First-principles data

Calculations on MgZnO2 [Cmmm] (+1% biaxial strain in the (001) plane) with r²SCAN yield a maximum first-shell O–neighbour separation r_max of 2.014 Å and a strain perpendicular to the (001) plane of -0.975 %.

Calculations on C2F6O3 [P-1, No. 2] (at 6 GPa) with r2SCAN+D3(BJ) yield a maximum first-shell O–neighbour separation r_max of 1.423 Å and a volume change of -21.63 %.